| Compound | Space group | Case | Functional | Remark | Result |
|---|---|---|---|---|---|
| ZrSi2 | Cmcm | (001) surface, 5.5 Å film | PBE | - | average nearest-neighbor distance ⟨dNN⟩ 2.544 angstrom; film thickness (nucleus to nucleus) 3.858 angstrom; minimum distance between any two atoms 2.376 angstrom |
| wurtzite SiGe | P63mc | - | LDA+SOC | doubtful: the gap is so narrow that the bands may be inverted | reciprocal of the direction-averaged inverse hole effective mass 0.160 mₑ |
| Gd2Zn6Ge3 | P-62m | - | PBE | - | maximum local moment m_max 6.95 μB; magnetization 0.00 T; unsigned degree of spin polarisation at EF 0.0 %; energy of the lowest non-ferromagnetic order relative to the ferromagnetic state -5 meV per magnetic atom |
| CsLuF4 | P-3m1 | - | r2SCAN+rVV10 | - | D_calc 6.09 g/cc; E_hull (compound itself excluded from the hull) 76 meV per atom; E_coh 5.41 eV atom⁻¹ |